{"formula": "SrPt2AlGe", "sg": "P4/nmm", "xc": "DFT-r2SCAN", "main component Vzz of the EFG tensor at Sr [×10²¹ V/m²]": 1.29, "(Vxx − Vyy)/Vzz at the Sr site": 0.00, "magnitude of the Sr quadrupole coupling constant [MHz]": 9.53, "highest NQR transition frequency for Sr [MHz]": 1.59, "main component Vzz of the EFG tensor at Al [×10²¹ V/m²]": -0.80, "(Vxx − Vyy)/Vzz at the Al site": 0.00}
{"formula": "SrCd2Sb2", "sg": "P-3m1", "xc": "r²SCAN+rVV10", "main component Vzz of the EFG tensor at Sr [×10²¹ V/m²]": 0.53, "(Vxx − Vyy)/Vzz at the Sr site": 0.00, "magnitude of the Sr quadrupole coupling constant [MHz]": 3.92, "highest NQR transition frequency for Sr [MHz]": 0.654, "main component Vzz of the EFG tensor at Cd [×10²¹ V/m²]": 1.28, "(Vxx − Vyy)/Vzz at the Cd site": 0.00}
{"formula": "TaV5W4", "sg": "P4/mmm", "xc": "DFT-r2SCAN", "main component Vzz of the EFG tensor at Ta [×10²¹ V/m²]": -3.01, "(Vxx − Vyy)/Vzz at the Ta site": 0.00, "magnitude of the Ta quadrupole coupling constant [MHz]": 231, "highest NQR transition frequency for Ta [MHz]": 49.4}
{"formula": "Cs6HfS4", "sg": "P63mc", "xc": "r²SCAN+rVV10", "main component Vzz of the EFG tensor at Hf [×10²¹ V/m²]": -4.07, "(Vxx − Vyy)/Vzz at the Hf site": 0.00, "magnitude of the Hf quadrupole coupling constant [MHz]": 331, "highest NQR transition frequency for Hf [MHz]": 71.0}